{"compound": "monoclinic KAgMgCl4 (potassium silver magnesium chloride)", "space_group": "P2_1/m, monoclinic", "method": "r2SCAN+rVV10", "energy above hull [meV/atom]": 88, "cohesive energy [eV/atom]": 3.34, "density [g/cm³]": 2.91}
{"compound": "monoclinic Cs1 Cu1 F8 H2", "space_group": "C2/m, monoclinic", "method": "DFT (r2SCAN)", "energy above hull [meV/atom]": 56, "cohesive energy [eV/atom]": 2.98, "density [g/cm³]": 3.16}
{"compound": "triclinic TlAgSn2Cl6 (thallium silver tin chloride)", "space_group": "P1, triclinic", "method": "r2SCAN+rVV10", "energy above hull [meV/atom]": 55, "cohesive energy [eV/atom]": 3.12, "density [g/cm³]": 4.54, "formation energy with spin-orbit coupling [eV/atom]": -1.058}
{"compound": "triclinic ScAl2B28 (scandium aluminum boride)", "space_group": "P1, triclinic", "method": "DFT (r2SCAN)", "energy above hull [meV/atom]": 0.0, "cohesive energy [eV/atom]": 6.11, "density [g/cm³]": 2.73}
{"compound": "orthorhombic Ca1 Cl3 H4 N1", "space_group": "Pmc2_1, orthorhombic", "method": "DFT (r2SCAN)", "energy above hull [meV/atom]": 0.0, "cohesive energy [eV/atom]": 3.60, "density [g/cm³]": 1.84}
{"compound": "tetragonal Tl4Cu3F10 (thallium copper fluoride)", "space_group": "I4/mmm, tetragonal", "method": "r2SCAN+U", "energy above hull [meV/atom]": 31, "density [g/cm³]": 7.75, "formation energy with spin-orbit coupling [eV/atom]": -1.859}
{"compound": "FrAg2AuS2", "space_group": "C2/m", "method": "r2SCAN+rVV10", "energy above hull [meV/atom]": 5, "density [g/cm³]": 6.66, "formation energy with spin-orbit coupling [eV/atom]": -0.489}
{"compound": "rhombohedral Bi2 O12 S3", "space_group": "R-3, rhombohedral", "method": "DFT (r2SCAN)", "energy above hull [meV/atom]": 25, "cohesive energy [eV/atom]": 4.24, "density [g/cm³]": 4.07, "formation energy with spin-orbit coupling [eV/atom]": -1.374, "expt.": "Bi2 O12 S3 (phase not stated): density = 5.08 g/cm³, formation enthalpy = -607.1 kcal/mol (298 K)"}
{"compound": "InCrWO6", "space_group": "P-31c", "method": "r2SCAN+U", "energy above hull [meV/atom]": 10, "density [g/cm³]": 7.25}
{"compound": "orthorhombic Br1 Cl6 Rb3", "space_group": "Pbam, orthorhombic", "method": "r2SCAN+rVV10", "energy above hull [meV/atom]": 73, "cohesive energy [eV/atom]": 2.60, "density [g/cm³]": 2.97}
{"compound": "monoclinic As1 Bi2 Ca6 P1", "space_group": "P2_1/c, monoclinic", "method": "r2SCAN+rVV10", "energy above hull [meV/atom]": 6, "cohesive energy [eV/atom]": 3.72, "density [g/cm³]": 4.01, "formation energy with spin-orbit coupling [eV/atom]": -1.205}
{"compound": "Rb2Cd2Be3F12", "space_group": "P213", "method": "DFT (r2SCAN)", "energy above hull [meV/atom]": 7, "cohesive energy [eV/atom]": 4.46, "density [g/cm³]": 3.85}
{"compound": "orthorhombic O3 Sr1 Te1", "space_group": "Pnma, orthorhombic", "method": "DFT (r2SCAN)", "energy above hull [meV/atom]": 24, "cohesive energy [eV/atom]": 4.60, "density [g/cm³]": 5.05, "formation energy with spin-orbit coupling [eV/atom]": -2.072, "expt.": "O3 Sr1 Te1 (phase not stated): density = 4.82 g/cm³"}
{"compound": "orthorhombic La2Ti2O7 (lanthanum titanium oxide)", "space_group": "Cmc2_1, orthorhombic", "method": "DFT (r2SCAN)", "energy above hull [meV/atom]": 7, "cohesive energy [eV/atom]": 7.01, "density [g/cm³]": 5.78, "expt.": "La2Ti2O7 (monoclinic layered perovskite, P21): density = 5.78 g/cm³ (theoretical density from unit cell)"}
{"compound": "Rb3LiCr2Br9", "space_group": "P-3m1", "method": "r2SCAN+U+rVV10", "energy above hull [meV/atom]": 35, "density [g/cm³]": 4.22}
{"compound": "monoclinic Na3Sm2TbTe6 (sodium samarium terbium telluride)", "space_group": "C2/m, monoclinic", "method": "r2SCAN+rVV10", "remark": "4f levels left out", "energy above hull [meV/atom]": 0.0, "density [g/cm³]": 5.64, "formation energy with spin-orbit coupling [eV/atom]": -1.564}